Calculated properties

We ran r2SCAN with HSE06 band edges on lanthanum on the magnesium site in rock-salt MgO (remark: further charges may be stable) and found that its unpaired-electron count n_unp at a net charge of +1 is 0.00 and its unpaired-electron count n_unp at a net charge of 0 is 1.